{"formula": "LaNiPdSb2", "sg": "P4/nmm", "case": "121Sb Mössbauer spectrum", "xc": "DFT-r2SCAN", "average Mössbauer isomer shift (IS) referenced to InSb [mm/s]": 0.77}
{"formula": "Ba4Sb2SiS11", "sg": "Cmc21", "case": "antimony-121 Mössbauer spectra", "xc": "r²SCAN+rVV10", "average Mössbauer isomer shift (IS) referenced to InSb [mm/s]": -4.46}
{"formula": "LiBa2Cu3Sb4", "sg": "P-4m2", "case": "antimony-121 Mössbauer spectra", "xc": "DFT-r2SCAN", "average Mössbauer isomer shift (IS) referenced to InSb [mm/s]": 0.11}
{"formula": "NiIrSb6", "sg": "C2/m", "case": "121Sb Mössbauer spectrum", "xc": "r²SCAN+rVV10", "average Mössbauer isomer shift (IS) referenced to InSb [mm/s]": -0.80}